When YRh2PtB (P4/mmm) is calculated with r2SCAN meta-GGA, the mean on site force constant (Y) is 128 N/m, the mean on site force constant (Rh) is 146 N/m, the mean on site force constant (Pt) is 164 N/m and the mean on site force constant (B) is 197 N/m.
We ran HSE06 hybrid DFT on tetragonal At3KNa2 (I4/mmm) and found that its computed least direct gap is 3.46 eV, its computed band gap with spin-orbit coupling is 2.49 eV and its computed least direct gap with spin-orbit coupling is 2.49 eV.
When CaBi2GaO6 (R3) is calculated with r2SCAN meta-GGA, the mean Bader basin volume (Ca) is 11.4 Å³, the mean Bader basin volume (Bi) is 17.8 Å³, the mean Bader basin volume (Ga) is 7.5 Å³ and the mean Bader basin volume (O) is 13.8 Å³.
When monoclinic Pt2O3 (platinum(III) oxide) (Cm) is calculated with r2SCAN meta-GGA, the density is 12.88 g/cm³, the energy above competing phases is 55 meV/atom, the cohesive energy is 4.51 eV/atom and the states at Fermi level is 0.16 per eV per atom.